With r2SCAN, with polar phonons by Feynman's polaron, we obtain for Be₂BrF₃ (Ima2) a m_p* (large electron polaron) of 0.762 m₀.